{"formula": "In7AlAs8S32", "sg": "I-4", "xc": "HSEsol", "volume of the conventional unit cell [Å³]": 2412, "number of formula units Z": 2}
{"formula": "MnCo8", "sg": "I4/mmm", "xc": "DFT (r2SCAN)", "volume of the conventional unit cell (18 atoms) [Å³]": 200.7}
{"formula": "TaTeSe", "sg": "P3m1", "xc": "r²SCAN+rVV10", "volume of the conventional unit cell [Å³]": 73.80, "number of formula units Z": 1}
{"formula": "Pt5PdAg2", "sg": "Fmmm", "xc": "DFT (r2SCAN)", "volume of the conventional unit cell (Z = 4) [Å³]": 502.5}
{"formula": "Pb2MgMoO6", "sg": "I4/m", "xc": "revPBE+U", "volume of the conventional unit cell [Å³]": 265.6, "number of formula units Z": 2}
{"formula": "HgSnSeTe", "sg": "P63mc", "xc": "r²SCAN+rVV10", "volume of the conventional unit cell [Å³]": 265.1, "number of atoms in the cell": 8}
{"formula": "Bi3O3ClF2", "sg": "Pmn21", "xc": "DFT-PBE", "volume of the conventional unit cell (18 atoms) [Å³]": 314.8}
{"formula": "In2AlN2P", "sg": "Cm", "xc": "DFT (LDA)", "volume of the conventional unit cell [Å³]": 394.3, "number of atoms in the cell": 24}
{"formula": "Zn2ZrS4", "sg": "Cm", "xc": "r²SCAN+rVV10", "volume of the conventional unit cell (Z = 22) [Å³]": 3163}
{"formula": "TiPtS2Se2", "sg": "P-3m1", "xc": "SCAN+rVV10", "volume of the conventional unit cell [Å³]": 123.7, "number of formula units Z": 1, "volume per atom [Å³]": 20.62}
{"formula": "BaClBr", "sg": "Pnma", "xc": "hybrid DFT (HSE06)", "volume of the conventional unit cell [Å³]": 416.9, "number of formula units Z": 4}
{"formula": "MnFeCo4P2", "sg": "P4/nmm", "xc": "DFT (r2SCAN)", "volume of the conventional unit cell [Å³]": 176.8, "number of formula units Z": 2}